crystal  symmetry  system  method  remark  result
tetragonal SnZn₂Sb₂  I4cm  (100)-oriented surface, 16.6-Å-thick slab  GGA-PBEsol  -  mean NN distance 2.688 Å; slab thickness between the outermost nuclei 15.72 Å; shortest nearest-neighbor distance 2.548 Å
orthorhombic Ta₆NbWC₄N₄  Fmm2  uniaxial ε_[010] = +2%, ε⊥ = 0  r²SCAN  -  mean NN distance 2.228 Å; shortest W–neighbor distance in the first coordination shell 2.234 Å; largest W–ligand distance in the first coordination shell 2.250 Å
monoclinic PbZn₄Te₂Se₃  Cm  fixed PbCd₄Te₂Se₃ cell  GGA-PBEsol  -  mean NN distance 2.630 Å; average of the 4 shortest interatomic distances from the Zn site 2.678 Å
PbCdSnTe3  Imm2  (010) surface, 12.6 Å film  r²SCAN  -  mean NN distance 2.978 Å; slab thickness between the outermost nuclei 9.678 Å; shortest nearest-neighbor distance 2.933 Å
RbNaAsH  P3m1  on the lattice of CsNaAsH  r²SCAN  -  mean NN distance 2.320 Å; average of the 3 shortest interatomic distances from the Rb site 3.172 Å
Rh8Co  I4/mmm  (110) surface, 11.3 Å film  r²SCAN  not the ground state  mean NN distance 2.604 Å; slab thickness between the outermost nuclei 9.310 Å; shortest nearest-neighbor distance 2.576 Å
SrHg2Ga2  P4/nmm  on the lattice of SrAu2Ga2  r²SCAN  -  mean NN distance 2.737 Å; average Hg-site bond length (first coordination sphere) 2.629 Å
hexagonal ScPt₂Zn₃  P6/mmm  +1% biaxial (0001) strain at constant perpendicular cell length  r²SCAN  -  mean NN distance 2.654 Å; shortest Sc–neighbor distance in the first coordination shell 2.975 Å; largest Sc–ligand distance in the first coordination shell 2.975 Å